formula, symmetry, system, theory, result
HoTl (110)/SiO2 (110) [I-42d] interface, -, -, r2SCAN+rVV10, shortest distance across the interface 2.07 angstrom
Ti2NiB2, Cmmm, -, DFT (r2SCAN), shear modulus 150 GPa; Young's modulus (Y) 365 GPa
Sr6YSc(BO3)6, R-3, -, DD-RSH-CAM with spin-orbit coupling, calculated energy by which the lowest direct gap exceeds the band gap with the DD-RSH-CAM functional 0.05 eV
GdCuO2, P63/mmc, -3% biaxial strain in the (0001) plane, DFT-PBEsol, magnetic moment per atom 1.75 Bohr magnetons per atom
Ti10O13, C2/m, -, hybrid DFT (HSE06), magnitude of the largest Ti magnetic moment within atomic spheres 0.83 Bohr magnetons
Tl2RhCl2Br4, C2/m, -, DFT (r2SCAN), theoretical density 5.971 g/cc; mean NN distance 2.566 angstrom; lattice parameter a 11.76 angstrom; unit-cell parameter b 7.210 angstrom; unit-cell edge length c 7.417 angstrom; β (conventional cell) 127.1 deg
Hf3V4Fe2, P-1, -, DFT (r2SCAN), plasma frequency 2.52 eV; r.m.s. Fermi speed 2.38 ×10⁵ m/s; interconnect figure of merit ρλ 21.5 ×10⁻¹⁶ Ω m²; plasma frequency along the direction where it is lowest 2.18 eV; plasma frequency along the direction where it is highest 2.78 eV; best-axis ρλ 17.6 ×10⁻¹⁶ Ω m²
WRu7, P-6m2, -, DFT (r2SCAN), superconducting gap Δ 0.35 meV; relative variation of the superconducting energy gap Δ 45 %; London penetration length 41 nm; coherence length 180 nm; electronic heat capacity coefficient renormalised by electron-phonon coupling 25 mJ/(K² mol of formula units); N(E_F) for both spins 0.87 per eV per atom